Computed values

formula & space group & theory & result \\
\hline
monoclinic NiPt$_{2}$PdSi$_{4}$ & Pm, monoclinic & DFT (PBEsol) & unit cell volume (8 atoms) 112.6 Å³; volume per atom 14.07 Å³ \\
rhombohedral Al$_{2}$MnB$_{6}$ & R-3m, rhombohedral & DFT (PBEsol) & unit cell volume (hexagonal axes) 214.4 Å³; number of atoms in the cell 27; volume per atom 7.941 Å³ \\
tetragonal NiZrSiAs & P4/nmm, tetragonal & DFT (r2SCAN) & unit cell volume (8 atoms) 124.7 Å³ \\
triclinic Cu$_{12}$PtNi & P-1, triclinic & hybrid DFT (HSE06) & unit cell volume (14 atoms) 169.6 Å³ \\
tetragonal CdO (cadmium oxide) & P4$_{2}$/mnm, tetragonal & PET-OMat-S (machine-learned potential) & unit cell volume 143.0 Å³; number of formula units Z 4; volume per atom 17.87 Å³ \\
cubic GeTe & Fm-3m & PET-OMat-S (machine-learned potential) & unit cell volume 216.0 Å³; number of atoms in the cell 8 \\
trigonal CdNa$_{2}$Se$_{2}$ & P3m1, trigonal & r2SCAN+rVV10 & unit cell volume (5 atoms) 122.8 Å³; volume per atom 24.57 Å³ \\
Sc2Se2Te & Immm & r2SCAN+rVV10 & unit cell volume 265.5 Å³; number of formula units Z 2 \\